DFT results

Crystal & Space group & Case & Theory & Remark & Result \\
\hline
Ba₂(BO₃)Br & P-3m1 & O self-interstitial & HSE06 & further charges may be stable & (-1/0) CTL above the VBM 2.14 eV; (-1/0) CTL below the CBM 2.75 eV; (-2/-1) CTL above the VBM 2.21 eV; (-2/-1) CTL below the CBM 2.68 eV \\
MnAl₂ & Fd-3m & - & r²SCAN & - & Mn 3d PDOS at EF (states/eV/Mn atom) 0.72; Al 3p PDOS at EF (states/eV/Al atom) 0.20 \\
HfMo2CrN4 & P3m1 & - & r²SCAN & - & DOS within ~0.4 eV of EF 0.335 states/eV per atom; spin polarization P close to the Fermi level 12.97 %; largest atomic spin magnetic moment 2.351 Bohr magnetons \\
SrCaMg & I4mm & - & r²SCAN & - & minimum calcium–magnesium bond distance d_min 3.44 Å; minimum strontium–magnesium bond distance d_min 3.64 Å \\